rhombohedral Nb4C3O2 [R-3m, rhombohedral] was studied in anisotropic Eliashberg theory in PBEsol, where its Tc obtained by solving the anisotropic Eliashberg equations equals 17.7 K.